Computed values

r2SCAN+rVV10 run on Cs8AmO6 [R-3] finished: hole eff. mass (ab plane) = 7.8 m_e
DFT-r2SCAN run on Li₃Cu₂W₄O₁₆ [P1] finished: average Bader volume of Li = 2.9 Å^3, average Bader volume of Cu = 8.9 Å^3, average Bader volume of W = 9.0 Å^3, average Bader volume of O = 13.2 Å^3
DFT-r2SCAN run on SrZrN₂ [P4/nmm] finished: V_zz(Sr) = 2.51 ×10²¹ V/m², asymmetry parameter of the electric field gradient at Sr = 0.00, magnitude of the Sr quadrupole coupling constant = 18.5 MHz, highest Sr NQR frequency = 3.09 MHz, V_zz(Zr) = 1.40 ×10²¹ V/m², asymmetry parameter of the electric field gradient at Zr = 0.00
PET-OMat-S (machine-learned potential) run on Ba₃FeSn₂O₉ [P3̄m1], +0.8% uniaxial strain parallel to [112̄0] finished: E(ε) − E(0) = 0.505 meV per atom, σ (uniaxial, tension positive) = 1.426 GPa
DFT (LDA) run on Y₄AsSb₂Se [Imma], Imma configuration, 62% heteroatomic pairs (remark: doubtful: it includes the strain energy of another functional's geometry) finished: energy per atom referenced to the P2/m atomic arrangement = 22.05 meV per atom
rVV10 run on InGeS₃ [P3̄1m], atomically thin sheet, number of layers: 2 finished: cleavage energy = 0.34 J/m²
DFT-r2SCAN run on ScMoMn [Imma] finished: V_zz(Sc) = -0.82 ×10²¹ V/m², asymmetry parameter of the electric field gradient at Sc = 0.88, magnitude of the Sc quadrupole coupling constant = 4.38 MHz, highest Sc NQR frequency = 0.861 MHz, V_zz(Mo) = 9.99 ×10²¹ V/m², asymmetry parameter of the electric field gradient at Mo = 0.42
r2SCAN+U+rVV10 run on Ag₃MoCl₈ [C222] finished: enthalpy of formation = -0.79 eV atom⁻¹